Calculated properties

Ba₂SrIn₂As₂P₂ (Cm, #8) was studied in SOGGA, where its mixing energy relative to Ba₂SrIn₂As₄ and Ba₂SrIn₂P₄ in the C2/m structure equals 4.230 meV atom⁻¹.